Simulation summary

Compound  Symmetry  Functional  Result
Cu2OCl2  Fddd  DFT-r2SCAN  rms vibrational amplitude of Cl in the a direction at 298 K 0.170 Å; √⟨u_b²⟩ of Cl at 298 K 0.147 Å; u$_{rms}$ of Cl along c at 298 K 0.110 Å
H$_6$Li$_4$Ru  R$\bar{3}$c  DFT-r2SCAN  u$_{rms}$ of Li along c at 298 K 0.157 Å; rms displacement of Li perpendicular to c at 298 K 0.151 Å; u$_{rms}$ of Ru along c at 298 K 0.094 Å; rms displacement of Ru perpendicular to c at 298 K 0.084 Å; u$_{rms}$ of H along c at 298 K 0.171 Å; rms displacement of H perpendicular to c at 298 K 0.171 Å
LaInTeO6  P-31c  DFT-r2SCAN  u$_{rms}$ of La along c at 298 K 0.068 Å; rms displacement of La perpendicular to c at 298 K 0.085 Å; u$_{rms}$ of In along c at 298 K 0.095 Å; rms displacement of In perpendicular to c at 298 K 0.066 Å; u$_{rms}$ of Te along c at 298 K 0.071 Å; rms displacement of Te perpendicular to c at 298 K 0.060 Å
MnNiO$_7$P$_2$  C2  r2SCAN+U  rms vibrational amplitude of P in the a direction at 298 K 0.069 Å; √⟨u_b²⟩ of P at 298 K 0.070 Å; u$_{rms}$ of P along c at 298 K 0.065 Å; rms vibrational amplitude of O in the a direction at 298 K 0.097 Å; √⟨u_b²⟩ of O at 298 K 0.093 Å; u$_{rms}$ of O along c at 298 K 0.095 Å
CdBe4Te5  I-4m2  r2SCAN+rVV10  u$_{rms}$ of Cd along c at 298 K 0.107 Å; rms displacement of Cd perpendicular to c at 298 K 0.131 Å; u$_{rms}$ of Be along c at 298 K 0.105 Å; rms displacement of Be perpendicular to c at 298 K 0.105 Å; u$_{rms}$ of Te along c at 298 K 0.090 Å; rms displacement of Te perpendicular to c at 298 K 0.092 Å
CoGeIn$_2$O$_6$  R3  r2SCAN+U  u$_{rms}$ of O along c at 298 K 0.078 Å; rms displacement of O perpendicular to c at 298 K 0.070 Å
ordered MgTe$_{0.5}$Se$_{0.5}$  R3m  r2SCAN+rVV10  u$_{rms}$ of Mg along c at 298 K 0.132 Å; rms displacement of Mg perpendicular to c at 298 K 0.135 Å; u$_{rms}$ of Te along c at 298 K 0.124 Å; rms displacement of Te perpendicular to c at 298 K 0.129 Å; u$_{rms}$ of Se along c at 298 K 0.121 Å; rms displacement of Se perpendicular to c at 298 K 0.120 Å
Ag$_2$CuF$_7$Fe  C2/c  r2SCAN+U  rms vibrational amplitude of Fe in the a direction at 298 K 0.085 Å; √⟨u_b²⟩ of Fe at 298 K 0.099 Å; u$_{rms}$ of Fe along c at 298 K 0.081 Å; rms vibrational amplitude of F in the a direction at 298 K 0.146 Å; √⟨u_b²⟩ of F at 298 K 0.149 Å; u$_{rms}$ of F along c at 298 K 0.139 Å
InS$_6$Sc$_3$  R3  DFT-r2SCAN  u$_{rms}$ of Sc along c at 298 K 0.091 Å; rms displacement of Sc perpendicular to c at 298 K 0.090 Å; u$_{rms}$ of In along c at 298 K 0.104 Å; rms displacement of In perpendicular to c at 298 K 0.096 Å; u$_{rms}$ of S along c at 298 K 0.097 Å; rms displacement of S perpendicular to c at 298 K 0.091 Å
BrClCr$_2$Te$_2$  Pmm2  r2SCAN+rVV10  rms vibrational amplitude of Cr in the a direction at 298 K 0.089 Å; √⟨u_b²⟩ of Cr at 298 K 0.089 Å; u$_{rms}$ of Cr along c at 298 K 0.103 Å; rms vibrational amplitude of Te in the a direction at 298 K 0.094 Å; √⟨u_b²⟩ of Te at 298 K 0.080 Å; u$_{rms}$ of Te along c at 298 K 0.103 Å
MgTi2O5  Cmc21  DFT-r2SCAN  rms vibrational amplitude of O in the a direction at 298 K 0.092 Å; √⟨u_b²⟩ of O at 298 K 0.075 Å; u$_{rms}$ of O along c at 298 K 0.074 Å
La3Pt4Zn4  Immm  DFT-r2SCAN  rms vibrational amplitude of La in the a direction at 298 K 0.098 Å; √⟨u_b²⟩ of La at 298 K 0.108 Å; u$_{rms}$ of La along c at 298 K 0.098 Å; rms vibrational amplitude of Pt in the a direction at 298 K 0.097 Å; √⟨u_b²⟩ of Pt at 298 K 0.112 Å; u$_{rms}$ of Pt along c at 298 K 0.095 Å